SnZnO2 (space group No. 11) (at a pressure of 10 GPa) was studied in r²SCAN+D3(BJ), where its longest distance from Sn to its first shell of neighbours equals 2.220 Å and its change in volume equals -11.83 %.